{"formula": "ZnIn2SiP4", "sg": "I-4", "case": "(102) surface", "xc": "r²SCAN+rVV10", "surface energy [J/m2]": 1.0}
{"formula": "CaNiPd3O8", "sg": "#166", "xc": "r²SCAN+U", "electron mass (in the ab plane) [m_e]": 1.5, "electron mass (along c) [m_e]": 3.2}
{"formula": "CaMgPdAg", "sg": "#216", "xc": "r2SCAN", "electrons per atom (filled shells, Pd 4d)": 9.7, "band centre from the Fermi level (filled shells, Pd 4d) [eV]": -2.77, "electrons per atom (filled shells, Ag 4d)": 9.9, "band centre from the Fermi level (filled shells, Ag 4d) [eV]": -5.26}
{"formula": "C12H6Li2O4", "sg": "P21/c", "xc": "r²SCAN+rVV10", "remark": "without LO-TO splitting", "highest zone-center phonon [cm-1]": 3208}
{"formula": "CdIn4P4Se", "sg": "#160", "xc": "PBEsol", "lowest optical phonon at the zone centre (negative if imaginary) [cm⁻¹]": 31.70}
{"formula": "ordered CaCu2Ge0.5Si1.5", "sg": "#115", "xc": "r2SCAN", "electrons per atom (filled shells, Cu 3d)": 9.7, "band centre from the Fermi level (filled shells, Cu 3d) [eV]": -3.70, "electrons per atom (filled shells, Ge 4s)": 1.6, "band centre from the Fermi level (filled shells, Ge 4s) [eV]": -8.73, "electrons per atom (filled shells, Ge 4p)": 3.2, "band centre from the Fermi level (filled shells, Ge 4p) [eV]": -3.67}
{"formula": "Mg3MnS4", "sg": "P2/c", "xc": "r2SCAN", "electron mass (at 4° from c) [m_e]": 1.7, "electron mass (along b) [m_e]": 2.9, "electron mass (at 4° from the normal to the bc plane) [m_e]": 3.2}
{"formula": "Ba2MoTcO6", "sg": "#123", "case": "double counting: following, bands: r2scan, kelvin: 600", "xc": "r²SCAN+DMFT at 600 K, paramagnetic", "paramagnet's gap by DMFT [eV]": 0.0, "lasting local moment by DMFT [μB]": 1.99, "instantaneous local moment by DMFT [μB]": 2.44}
{"formula": "B6P", "sg": "#166", "case": "N incorporated on the P sublattice", "xc": "r²SCAN with HSE06 band edges", "emission width at 300 K (hole capture at charge -1) [eV]": 0.45}
{"formula": "Ti2Pt6B", "sg": "#225", "xc": "MACE-MPA-0 (machine-learned potential)", "remark": "without LO-TO splitting", "highest zone-center phonon [cm-1]": 618}
{"formula": "Cs3CdBr6", "sg": "#36", "xc": "r²SCAN+rVV10", "volume [Å³/atom]": 44}
{"formula": "TiTaV2O6", "sg": "#1", "xc": "r²SCAN+U", "field gradient Vzz (Ti) [×10²¹ V/m²]": 5.91, "field gradient's asymmetry (Ti)": 0.15, "quadrupole coupling size (Ti) [MHz]": 35.3, "highest NQR line (Ti) [MHz]": 7.54, "field gradient Vzz (Ta) [×10²¹ V/m²]": 9.31, "field gradient's asymmetry (Ta)": 0.28}